First-principles data

Formula & Space group & Functional & Remark & Result \\
\hline
FeAsTe & P2$_{1}$ & r2SCAN & - & Fe 3d orbital occupancy per atom 7.1; Fe 3d-band center vs. VBM (occupied states) -1.26 eV; As 4s orbital occupancy per atom 1.7; As 4s-band center vs. VBM (occupied states) -10.69 eV; As 4p orbital occupancy per atom 3.5; As 4p-band center vs. VBM (occupied states) -3.12 eV \\
C$_{3}$H$_{3}$InO$_{6}$ & P6$_{3}$ & r²SCAN+rVV10 shifted to the HSE06 gap & - & RI at 589 nm (polarization ⊥ c) 1.61; RI at 589 nm (along c) 1.57 \\
V3B2 on Ge(111) & - & r2SCAN & - & interfacial energy 1.55 J/m^2 \\
SrGa2Si2O8 & C2/c & r2SCAN & - & energy above hull (E$_{hull}$) 19 meV/atom; cohesive energy 5.81 eV atom⁻¹; volumetric mass density 3.74 g/cm3 \\
rhombohedral Pt$_{3}$Te$_{4}$(0001) on monoclinic Ta$_{2}$O$_{5}$(110) & - & r²SCAN+rVV10 with HSE06 band edges & this method failed a lab check: a barrier's change between two metals on one substrate & barrier height Φ$_{Bn}$ 2.60 eV; barrier height Φ$_{Bp}$ 2.09 eV \\
Ti6AuZn & Pm-3 & r2SCAN & - & Ti 3d orbital occupancy per atom 3.0; normalized first moment of the occupied Ti 3d projected density of states about E$_{F}$ -1.11 eV; Au 5d orbital occupancy per atom 9.4; normalized first moment of the occupied Au 5d projected density of states about E$_{F}$ -5.59 eV; Zn 3d orbital occupancy per atom 9.9; normalized first moment of the occupied Zn 3d projected density of states about E$_{F}$ -7.07 eV \\
GaNi$_{12}$Si$_{3}$ & P4/mmm & r2SCAN & - & EFG V$_{zz}$ (Ga) 0.65 ×10²¹ V/m²; Ga quadrupolar asymmetry parameter η$_{Q}$ 0.00; absolute value of eQV_zz/h at the gallium nucleus 2.69 MHz; highest ν$_{NQR}$(Ga) 1.34 MHz \\
Sc4PAs3 & Cmmm & PET-OMat-S (machine-learned potential) & - & lowest optical-branch frequency at the BZ center (negative for an imaginary mode) 111.2 cm⁻¹ \\